Q: What does RPBE give for monoclinic Pt₂NiLiO₆ (001) (C2/m, monoclinic) (remark: on (001), next to Li and O)?
A: The DFT-RPBE energy of side-by-side O₂ dissociation products is 2.66 eV.